Computed values

formula; space group; functional; volume [Å³ per atom]
PbS₄Sn₃; Pm, monoclinic; r²SCAN+rVV10; 24.5